DFT results

monoclinic hafnium(IV) oxide, Y on the Hf site complexed with Ca on the Hf site (Y<sub>Hf</sub>–Ca<sub>Hf</sub>); HSE06; spin magnetic moment in the -3 charge state: 0 Bohr magnetons